First-principles data

KNa2TlBr3Cl (Pm) was studied in HSE06, where its mean distance from Cl to its 6 nearest neighbours equals 3.093 Å and its mean distance from Br to its 6 nearest neighbours equals 3.167 Å.